Calculated properties

formula, symmetry, method, remark, total magnetization [μB per formula unit]
Mg2Ti3NiC, Fd-3m, DFT-PBE, -, 0.00
BiMnF6, R-3, DFT (LDA), another spin order may be lower, 4.0
Ba3FeN3, P6_3/m, DFT-PBEsol, -, 0.00
KHg2AlTe4, I-42d, DFT-PBE, -, 0.00
quaternary Heusler MnFeCoSi, -, vdW-DF-cx, -, 4.00
Fr2TlFeO4, I-4, r2SCAN+U, -, 0.00
BiCu2F8, I222, r2SCAN+U, -, 1.08
Fe3CoNi3, Imm2, DFT-PBEsol, another spin order may be lower, 10.96
Os3Al2Ge3, P-1, DFT (r2SCAN), -, 0.00
Nd2Ni2Cd, P4/mbm, DFT (r2SCAN), 4f moments left out, 0.00
Mn2Ge, P6_3/mmc, HSE12, other calculations of this phase find no net moment, 8.77
YOs3B2, Imma, DFT (r2SCAN), -, 0.00
Th2CN, R-3m, DFT-PBE, -, 0.00
AgMnP2O7, P21, DFT (r2SCAN), another spin order may be lower, 4.00
Co3Al5O12, R3, DFT (r2SCAN), -, 0.00
Tl2MoO2F4, Cm, DFT (r2SCAN), -, 0.00
CoFe2S3, Pmmn, DFT (r2SCAN), -, 0.00
Cs2SnO3, Cmcm, DFT (r2SCAN), -, 0.00
CrPCl, P-6m2, rev-vdW-DF2, another spin order may be lower, 2.35
6H-perovskite Ba3MgSb2O9, -, r2SCAN+rVV10, -, 0.00
K2Pt3O4, R-3m, DFT (r2SCAN), -, 0.00
NbMoCo6, P4/mmm, r2SCAN+rVV10, another spin order may be lower, 5.26
Zr5TiZn6, Cmmm, DFT (r2SCAN), -, 0.00
NaVCl3, P63/mmc, WC, not the ground state, 2.97
15R-zinc sulfide, R3m, r2SCAN+rVV10, -, 0.00
LiBaAs, P-6m2, DFT (r2SCAN), -, 0.00
Ru3Ge, Pm-3m, DFT (r2SCAN), another spin order may be lower, 3.50
Cd3AsCl3, Pnma, r2SCAN+rVV10, -, 0.00
wurtzite indium nitride, P6_3mc, DFT (r2SCAN), -, 0.00
CrGeON, P4/nmm, r2SCAN+rVV10, -, 0.00
Sr2MnTeO6, I4/m, DFT-PBEsol, other calculations of this phase find no net moment, 5.00
K2Li2Ba4Ag4Po3Te9, Imm2, r2SCAN+rVV10, -, 0.00